Computed values

## ordered ZrSe$_{1.6}$Te$_{0.4}$ in P3m1, no. 156, (0001)-plane biaxial strain: -1%
r2SCAN+rVV10 results
strain perpendicular to the (0001) plane: 0.491 %

## potassium palladium sulfide K$_2$PdS$_2$ in Cmc2$_1$, no. 36
vdW-DF3-opt1 results
CBM effective mass: 0.74 m0

## zinc iron iridium oxide Zn$_2$FeIrO$_6$ in P2$_1$/c, no. 14
r2SCAN+U results
d$_{NN}$(Ir–O): 1.92 angstrom
d$_{NN}$(Fe–O): 1.95 angstrom
d$_{NN}$(Zn–O): 1.99 angstrom

## rhombohedral LaAlO3 in R-3c, interstitial Al, in the growth that favours it most
r2SCAN with HSE06 band edges results
remark: further charges may be stable
E$_{form}$ (E$_F$ at midgap): 3.90 eV

## rhodium ruthenium sulfide RhRuS$_4$ in P2$_1$/c, no. 14
r²SCAN results
average Bader volume per Rh atom: 14.2 Å3
average Bader volume per Ru atom: 13.7 Å3
average Bader volume per S atom: 15.9 Å3

## V-Rh-Pt compound VRhPt$_2$ in Amm2, no. 38
r²SCAN results
principal component of the electric field gradient at the rhodium site: 3.09 ×10²¹ V/m²
Rh-site field-gradient asymmetry parameter: 0.03

## Rb2KZn2F7 in I4/mmm
r²SCAN results
Bader partial charge averaged over Rb sites: 0.90 e
Bader partial charge averaged over K sites: 0.90 e
Bader partial charge averaged over Zn sites: 1.51 e
Bader partial charge averaged over F sites: -0.81 e

## Cu-Ag compound Cu$_5$Ag in Pmmm, no. 47
r²SCAN results
(ρλ)_max (worst transport axis): 8.07 ×10⁻¹⁶ Ω m²

## gallium aluminum nitride Ga$_2$AlN$_3$ in Imm2, no. 44
r2SCAN+D4 results
ρ: 5.26 g/cm3
E$_{hull}$ (compound itself excluded from the hull): 13 meV/atom

## Nb-Pd compound NbPd$_2$ in Fmmm, no. 69
PBEsol results
calculated bandgap: 0.00 eV

## C6H15ClN4O2 in P1
r2SCAN+rVV10 results
m$_e$* (DOS): 9.9 m0
CB effective density of states at room temperature: 7.8e+20 cm^-3
ΔE to next CB: 0.11 eV
effective mass (holes): 11 m0
density-of-states mass m$_d$* for holes: 11 m0
hole effective density of states (Nv) at room temperature: 9.1e+20 cm^-3

## K$_x$Na$_{1-x}$TaO$_3$ (x = 0.5)/SrTiO$_3$ heterostructure, pseudomorphic on K$_{0.5}$Na$_{0.5}$TaO$_3$(001)
a dielectric-dependent hybrid + spin-orbit coupling results
hole barrier from K$_{0.5}$Na$_{0.5}$TaO$_3$ into SrTiO$_3$: -0.487 eV
calculated band gap E$_g$ of K$_{0.5}$Na$_{0.5}$TaO$_3$: 3.946 eV
calculated band gap E$_g$ of SrTiO$_3$: 3.429 eV